{"compound": "ordered Ba0.25Sr0.5Ca0.25S", "space_group": "Cmmm", "method": "DFT-r2SCAN", "mean Ca–neighbor distance (6 nearest neighbors) [Å]": 2.918}